Simulation summary

Ba₃Nb₂O₁₈P₄ (No. 2), hole carriers by HSE06 with spin–orbit coupling => Seebeck coefficient at 900 K (doping 1e+18 per cm³) 751 μV/K, Seebeck coefficient at 900 K (doping 1e+19 per cm³) 552 μV/K, Seebeck coefficient at 900 K (doping 1e+20 per cm³) 354 μV/K, Seebeck coefficient at 900 K (doping 1e+21 per cm³) 159 μV/K
matlockite-type calcium hydride chloride, conduction electrons by r2SCAN with spin–orbit coupling => Seebeck coefficient at 900 K (doping 1e+18 per cm³) -594 μV/K, Seebeck coefficient at 900 K (doping 1e+19 per cm³) -396 μV/K, Seebeck coefficient at 900 K (doping 1e+20 per cm³) -208 μV/K, Seebeck coefficient at 900 K (doping 1e+21 per cm³) -73 μV/K
Cr₂PbTl₂O₈ (No. 166), conduction electrons by r2SCAN with spin–orbit coupling => Seebeck coefficient at 900 K (doping 1e+18 per cm³) -714 μV/K, Seebeck coefficient at 900 K (doping 1e+19 per cm³) -516 μV/K, Seebeck coefficient at 900 K (doping 1e+20 per cm³) -319 μV/K, Seebeck coefficient at 900 K (doping 1e+21 per cm³) -138 μV/K
NaSbF₆ (sodium antimony hexafluoride) (No. 225), conduction electrons by HSE06 with spin–orbit coupling => Seebeck coefficient at 900 K (doping 1e+18 per cm³) -612 μV/K, Seebeck coefficient at 900 K (doping 1e+19 per cm³) -415 μV/K, Seebeck coefficient at 900 K (doping 1e+20 per cm³) -223 μV/K, Seebeck coefficient at 900 K (doping 1e+21 per cm³) -74 μV/K
ZnBa₂B₆O₁₂ (No. 2), conduction electrons by HSE06 with spin–orbit coupling => Seebeck coefficient at 900 K (doping 1e+18 per cm³) -572 μV/K, Seebeck coefficient at 900 K (doping 1e+19 per cm³) -374 μV/K, Seebeck coefficient at 900 K (doping 1e+20 per cm³) -185 μV/K, Seebeck coefficient at 900 K (doping 1e+21 per cm³) -40 μV/K
C₅H₈LiNO₄ (No. 1), hole carriers by HSE06 with spin–orbit coupling => Seebeck coefficient at 900 K (doping 1e+18 per cm³) 794 μV/K, Seebeck coefficient at 900 K (doping 1e+19 per cm³) 596 μV/K, Seebeck coefficient at 900 K (doping 1e+20 per cm³) 397 μV/K, Seebeck coefficient at 900 K (doping 1e+21 per cm³) 196 μV/K
Au₃GeP₇ (No. 11), conduction electrons by HSE06 with spin–orbit coupling => Seebeck coefficient at 900 K (doping 1e+18 per cm³) -8 μV/K, Seebeck coefficient at 900 K (doping 1e+19 per cm³) -15 μV/K, Seebeck coefficient at 900 K (doping 1e+20 per cm³) -70 μV/K, Seebeck coefficient at 900 K (doping 1e+21 per cm³) -57 μV/K
YSbS3 (P21/m), holes by r2SCAN with spin–orbit coupling (remark: The undoped crystal's own electrons and holes change the coefficient by 10 μV/K or more up to 10¹⁸ per cm³ at 900 K, and the second set's often at heavier doping and lower temperature too. Those values hang on the gap, and on giving electrons and holes the same relaxation time. r2SCAN usually makes a gap too narrow. HSE06 gives these bands a gap of 1.36 eV) => Seebeck coefficient at 900 K (doping 1e+18 per cm³) 476 μV/K, Seebeck coefficient at 900 K (doping 1e+19 per cm³) 465 μV/K, Seebeck coefficient at 900 K (doping 1e+20 per cm³) 275 μV/K, Seebeck coefficient at 900 K (doping 1e+21 per cm³) 104 μV/K
BeCu₂SiTe₄ (No. 121), conduction electrons by r2SCAN with spin–orbit coupling (remark: The undoped crystal's own electrons and holes change the coefficient by 10 μV/K or more up to 10¹⁸ per cm³ at 300 K, up to 10¹⁹ at 600 K and up to 10²⁰ at 900 K, and the second set's often at heavier doping and lower temperature too. Those values hang on the gap, and on giving electrons and holes the same relaxation time. r2SCAN usually makes a gap too narrow. HSE06 gives these bands a gap of 0.64 eV) => Seebeck coefficient at 900 K (doping 1e+18 per cm³) -30 μV/K, Seebeck coefficient at 900 K (doping 1e+19 per cm³) -96 μV/K, Seebeck coefficient at 900 K (doping 1e+20 per cm³) -195 μV/K, Seebeck coefficient at 900 K (doping 1e+21 per cm³) -118 μV/K
ordered AgBSe₁.₅S₀.₅ (No. 5), conduction electrons by HSE06 with spin–orbit coupling => Seebeck coefficient at 900 K (doping 1e+18 per cm³) -506 μV/K, Seebeck coefficient at 900 K (doping 1e+19 per cm³) -312 μV/K, Seebeck coefficient at 900 K (doping 1e+20 per cm³) -150 μV/K
SnAuHo (No. 216), conduction electrons by r2SCAN with spin–orbit coupling (remark: The undoped crystal's own electrons and holes change the coefficient by 10 μV/K or more up to 10²⁰ per cm³ at 300 K, up to 10²⁰ at 600 K and up to 10²⁰ at 900 K, and the second set's often at heavier doping and lower temperature too. Those values hang on the overlap, and on giving electrons and holes the same relaxation time. r2SCAN can close a real gap. In the DFT code and without spin-orbit coupling, HSE06 gives these bands a gap of 0.21 eV) => Seebeck coefficient at 900 K (doping 1e+18 per cm³) -45 μV/K, Seebeck coefficient at 900 K (doping 1e+19 per cm³) -50 μV/K, Seebeck coefficient at 900 K (doping 1e+20 per cm³) -93 μV/K, Seebeck coefficient at 900 K (doping 1e+21 per cm³) -94 μV/K
AgTi₂(PO₄)₃ (silver titanium phosphate) (No. 167), hole carriers by r2SCAN with spin–orbit coupling => Seebeck coefficient at 900 K (doping 1e+18 per cm³) 805 μV/K, Seebeck coefficient at 900 K (doping 1e+19 per cm³) 606 μV/K, Seebeck coefficient at 900 K (doping 1e+20 per cm³) 408 μV/K, Seebeck coefficient at 900 K (doping 1e+21 per cm³) 209 μV/K
BaSrMg2F8 (I-4), holes by HSE06 with spin–orbit coupling (remark: The holes are so heavy that they may hop rather than move in bands, which the calculation assumes) => Seebeck coefficient at 900 K (doping 1e+18 per cm³) 894 μV/K, Seebeck coefficient at 900 K (doping 1e+19 per cm³) 696 μV/K, Seebeck coefficient at 900 K (doping 1e+20 per cm³) 497 μV/K, Seebeck coefficient at 900 K (doping 1e+21 per cm³) 300 μV/K
Bi₂Se₃ (dibismuth triselenide) (No. 11), hole carriers by HSE06 with spin–orbit coupling => Seebeck coefficient at 900 K (doping 1e+18 per cm³) -117 μV/K, Seebeck coefficient at 900 K (doping 1e+19 per cm³) 360 μV/K, Seebeck coefficient at 900 K (doping 1e+20 per cm³) 323 μV/K, Seebeck coefficient at 900 K (doping 1e+21 per cm³) 137 μV/K
BaI₂ (barium diiodide) (No. 189), conduction electrons by r2SCAN with spin–orbit coupling => Seebeck coefficient at 900 K (doping 1e+18 per cm³) -558 μV/K, Seebeck coefficient at 900 K (doping 1e+19 per cm³) -361 μV/K, Seebeck coefficient at 900 K (doping 1e+20 per cm³) -176 μV/K
Ga₂SrSb₂O₇ (No. 155), hole carriers by r2SCAN with spin–orbit coupling => Seebeck coefficient at 900 K (doping 1e+18 per cm³) 824 μV/K, Seebeck coefficient at 900 K (doping 1e+19 per cm³) 626 μV/K, Seebeck coefficient at 900 K (doping 1e+20 per cm³) 428 μV/K, Seebeck coefficient at 900 K (doping 1e+21 per cm³) 231 μV/K
Ge₂OF₄ (No. 9), hole carriers by r2SCAN with spin–orbit coupling (remark: The holes are so heavy that they may hop rather than move in bands, which the calculation assumes) => Seebeck coefficient at 900 K (doping 1e+18 per cm³) 828 μV/K, Seebeck coefficient at 900 K (doping 1e+19 per cm³) 629 μV/K, Seebeck coefficient at 900 K (doping 1e+20 per cm³) 431 μV/K, Seebeck coefficient at 900 K (doping 1e+21 per cm³) 235 μV/K
BeZnGe₂N₄ (No. 82), hole carriers by HSE06 with spin–orbit coupling => Seebeck coefficient at 900 K (doping 1e+18 per cm³) 780 μV/K, Seebeck coefficient at 900 K (doping 1e+19 per cm³) 582 μV/K, Seebeck coefficient at 900 K (doping 1e+20 per cm³) 386 μV/K, Seebeck coefficient at 900 K (doping 1e+21 per cm³) 205 μV/K
PdCa₄O₆ (No. 167), hole carriers by r2SCAN with spin–orbit coupling => Seebeck coefficient at 900 K (doping 1e+18 per cm³) 853 μV/K, Seebeck coefficient at 900 K (doping 1e+19 per cm³) 654 μV/K, Seebeck coefficient at 900 K (doping 1e+20 per cm³) 456 μV/K, Seebeck coefficient at 900 K (doping 1e+21 per cm³) 258 μV/K
Ba3NF3 (P21/m), holes by HSE06 with spin–orbit coupling => Seebeck coefficient at 900 K (doping 1e+18 per cm³) 803 μV/K, Seebeck coefficient at 900 K (doping 1e+19 per cm³) 605 μV/K, Seebeck coefficient at 900 K (doping 1e+20 per cm³) 406 μV/K, Seebeck coefficient at 900 K (doping 1e+21 per cm³) 206 μV/K
BaCu₂SnS₄ (barium copper tin sulfide) (No. 152), hole carriers by r2SCAN with spin–orbit coupling (remark: The undoped crystal's own electrons and holes change the coefficient by 10 μV/K or more up to 10¹⁹ per cm³ at 900 K, and the second set's often at heavier doping and lower temperature too. Those values, of which some even have their sign reversed, hang on the gap, and on giving electrons and holes the same relaxation time. r2SCAN usually makes a gap too narrow. HSE06 gives these bands a gap of 1.60 eV) => Seebeck coefficient at 900 K (doping 1e+19 per cm³) 473 μV/K, Seebeck coefficient at 900 K (doping 1e+20 per cm³) 308 μV/K, Seebeck coefficient at 900 K (doping 1e+21 per cm³) 138 μV/K
CuYSrSe₂S (No. 63), conduction electrons by r2SCAN with spin–orbit coupling => Seebeck coefficient at 900 K (doping 1e+18 per cm³) -576 μV/K, Seebeck coefficient at 900 K (doping 1e+19 per cm³) -379 μV/K, Seebeck coefficient at 900 K (doping 1e+20 per cm³) -192 μV/K, Seebeck coefficient at 900 K (doping 1e+21 per cm³) -63 μV/K
ordered Cd₀.₅Zn₀.₅O (No. 33), conduction electrons by r2SCAN with spin–orbit coupling (remark: The undoped crystal's own electrons and holes change the coefficient by 10 μV/K or more up to 10¹⁸ per cm³ at 600 K and up to 10¹⁸ at 900 K, and the second set's often at heavier doping and lower temperature too. Those values hang on the gap, and on giving electrons and holes the same relaxation time. r2SCAN usually makes a gap too narrow. HSE06 gives these bands a gap of 1.59 eV) => Seebeck coefficient at 900 K (doping 1e+18 per cm³) -224 μV/K, Seebeck coefficient at 900 K (doping 1e+19 per cm³) -190 μV/K, Seebeck coefficient at 900 K (doping 1e+20 per cm³) -78 μV/K
OsGe₂ (osmium digermanide) (No. 12), conduction electrons by r2SCAN with spin–orbit coupling (remark: The undoped crystal's own electrons and holes change the coefficient by 10 μV/K or more up to 10²⁰ per cm³ at 300 K, up to 10²⁰ at 600 K and up to 10²¹ at 900 K, and the second set's often at heavier doping and lower temperature too. Those values, of which some even have their sign reversed, hang on the overlap, and on giving electrons and holes the same relaxation time. HSE06 gives these bands a gap of 0.22 eV) => Seebeck coefficient at 900 K (doping 1e+18 per cm³) 40 μV/K, Seebeck coefficient at 900 K (doping 1e+19 per cm³) 38 μV/K, Seebeck coefficient at 900 K (doping 1e+20 per cm³) 19 μV/K, Seebeck coefficient at 900 K (doping 1e+21 per cm³) -95 μV/K